DFT results

DFT-PBEsol gives half-Heusler ErNiSb a density of states within about 0.2 eV of the Fermi level of 2.609 states/eV per atom, a mean Fermi velocity of 0.533 10⁵ m/s, a spin polarisation near the Fermi level of -92.55 %, a shear modulus (Hill average) of 52.94 GPa, a Young's modulus (Hill average) of 133.5 GPa and an elastic constant C11 of 187.9 GPa. DFT (LDA) predicts that the (100) surface of Ag7Cu (space group Cmmm) (15.5 Å film) has a density of states within about 0.2 eV of the Fermi level of 0.268 states/eV per atom. DFT (LDA) predicts that Rh2ZnIn (space group P4/mmm) (at the lattice parameters of Rh2ZnAl) has a density of states within about 0.2 eV of the Fermi level of 0.271 states/eV per atom and a mean Fermi velocity of 6.915 10⁵ m/s. PBEsol+SOC predicts that PrMn2Ge2 (100) (space group I4/mmm) (d_slab = 3.9 Å) has a density of states within about 0.2 eV of the Fermi level of 1.974 states/eV per atom, a largest spin moment on one atom of 2.891 μB and a largest orbital moment on one atom, in size of 1.488 μB. LAK gives MgPdAu6 (space group I4/mmm) a density of states within about 0.2 eV of the Fermi level of 0.284 states/eV per atom. hybrid DFT (HSE06) predicts that MgYCu2 (space group P4/mmm) (at the lattice parameters of MgScCu2) has a density of states within about 0.2 eV of the Fermi level of 0.456 states/eV per atom and a mean Fermi velocity of 6.062 10⁵ m/s. mBEEF predicts that Ti5MoAu2 (space group P-4m2) has a density of states within about 0.2 eV of the Fermi level of 0.734 states/eV per atom. WC predicts that Gd3ScO (space group Pm-3m) (remark: not the ground state) has a density of states within about 0.2 eV of the Fermi level of 1.021 states/eV per atom, a spin polarisation near the Fermi level of -29.61 % and a largest spin moment on one atom of 6.987 μB. MS-B86bl predicts that BaCu2P2 (space group P4/nmm) has a density of states within about 0.2 eV of the Fermi level of 0.382 states/eV per atom. PBEsol+SOC predicts that PuSe2 (space group P4/nmm) (+1% biaxial strain in the (001) plane) has a density of states within about 0.2 eV of the Fermi level of 1.988 states/eV per atom, a largest spin moment on one atom of 4.651 μB and a largest orbital moment on one atom, in size of 2.496 μB. WC predicts that L12 PdCu3 (space group Pm-3m) (remark: doubtful: the k-mesh, or the interpolation on it, may be too coarse) has a density of states within about 0.2 eV of the Fermi level of 0.374 states/eV per atom and a mean Fermi velocity of 7.006 10⁵ m/s. DFT (r2SCAN) predicts that V2Fe3Si (10-10) (space group P6_3/mmc) (d_slab = 8.0 Å) (remark: doubtful) has a density of states within about 0.2 eV of the Fermi level of 0.791 states/eV per atom, a spin polarisation near the Fermi level of -19.50 % and a largest spin moment on one atom of 3.186 μB.